Computed values

Calculations on CsK2As in Fm-3m with LDA yield an E_form of -0.38 eV per atom.

With r2SCAN, we obtain for TcIrSi₃ (technetium iridium silicide) in Pbcn an E_form of -0.62 eV per atom.

Calculations on ThAsSe in P4/nmm with r2SCAN yield an E_form of -1.64 eV per atom.

Calculations on In₆NP₄As in P3m1 with BEEF-vdW yield an E_form of -0.07 eV per atom.

Calculations on CdIn₂GeP₄ in I4̄2m with r²SCAN+rVV10 yield an E_form of -0.25 eV per atom.

Calculations on Li3Nb2VCo3Al3 in Cc with PBEsol yield an E_form of -0.19 eV per atom.

With r2SCAN, we obtain for Cs₂GeTe₃O₁₂ in R3̄m an E_form of -1.43 eV per atom.

Calculations on ordered YZnGe₀.₅Si₀.₅ in Pmmn with r2SCAN yield an E_form of -0.73 eV per atom.

Calculations on intermetallic Nb₂Co₄Al₃ in P3̄m1 with r²SCAN+rVV10 yield an E_form of -0.36 eV per atom.

Calculations on As₂SO₆ in P2₁2₁2 with r²SCAN+rVV10 yield an E_form of -1.33 eV per atom. In the lab, As2SO6 (phase not stated) shows a formation enthalpy of -1194.3 kJ/mol (298.15 K).

With MACE-MPA-0 (machine-learned potential), we obtain for ordered MgCuAs₀.₇₅P₀.₂₅ in I4mm an E_form of -0.37 eV per atom.

With HSE06, we obtain for Ti₄C₂PSe in P6̄m2 (remark: doubtful: it includes the strain energy of another functional's geometry) an E_form of -1.19 eV per atom.

Calculations on NdVO4 in I41/amd with r2SCAN yield an E_form of -3.27 eV per atom.

Calculations on Rh₃Zn₂Ge₂ (rhodium zinc germanide) in R3̄m with r2SCAN yield an E_form of -0.43 eV per atom.

Calculations on intermetallic YRhPtAu in Pmmm with HSE06 yield an E_form of -0.90 eV per atom.

With r2SCAN, we obtain for La₂YSnO (lanthanum yttrium tin oxide) in P4/mmm an E_form of -1.64 eV per atom.